Simulation summary

## TiGeSe [P4/nmm]
CHGNet 0.3.0 (machine-learned potential) results
unit cell volume (Z = 2): 103.4 Å³
volume per atom: 17.23 Å³

## Ba2ZrSnO6 [Fm-3m]
DFT-LDA results
unit cell volume: 560.2 Å³
number of atoms in the cell: 40

## Sr<sub>3</sub>NiAu [C2/m]
r²SCAN results
unit cell volume: 696.2 Å³
number of atoms in the cell: 20

## InGe<sub>2</sub>NbO<sub>8</sub> [I-4m2]
DFT-LDA results
unit cell volume (Z = 2): 274.2 Å³
volume per atom: 11.42 Å³